LiTb4Ni (space group F-43m) / r2SCAN / unit-cell volume: 2484 Å³ / number of formula units Z: 16
Ti2Pd3NiGe3 (space group Amm2) / PET-MAD-S 1.6 (machine-learned potential) / cell volume: 272.1 Å³ / number of formula units Z: 2
zinc gallate spinel / r2SCAN / cell volume (56 atoms): 581.8 Å³
TaNbCN (space group P3m1) / SevenNet-l3i5 (machine-learned potential) / cell volume: 45.52 Å³ / number of formula units Z: 1 / volume per atom: 11.38 Å³
Cu6SnGe (space group P-6m2) / LDA / unit cell volume (8 atoms): 101.4 Å³
In3AsP2 (space group Cc) / HSE06 / cell volume V (Z = 4): 637.4 Å³
beta-CoGa / optB86b-vdW / unit cell volume: 23.28 Å³ / number of formula units Z: 1
PtSi4C4Sn (space group P3m1) / HSE06 / unit cell volume: 126.2 Å³ / number of formula units Z: 1
InB (space group Immm) / r2SCAN / cell volume (Z = 4): 139.2 Å³
GaSi5 (space group P-3m1) / r2SCAN / cell volume (Z = 10): 1207 Å³
TiNbV2N4 (space group P4/mmm) / GFN1-xTB (tight binding) / volume of the unit cell: 64.27 Å³ / number of atoms in the cell: 8 / volume per atom: 8.034 Å³
AlB3N4 (space group R3m) / PBE+D3 / unit cell volume (hexagonal axes): 168.4 Å³ / number of formula units Z: 3
CrNi2 (space group P63/mmc) / r2SCAN (remark: doubtful) / unit cell volume: 64.59 Å³ / number of atoms in the cell: 6
BP (space group P-6m2) / MS2 / cell volume: 20.41 Å³ / number of atoms in the cell: 2
In (indium) (space group I-43m) / PBE / unit cell volume (58 atoms): 1619 Å³ / volume per atom: 27.92 Å³
BaPbTi2O6 (space group Pmm2) / PBEsol / cell volume: 124.9 Å³ / number of formula units Z: 1 / volume per atom: 12.49 Å³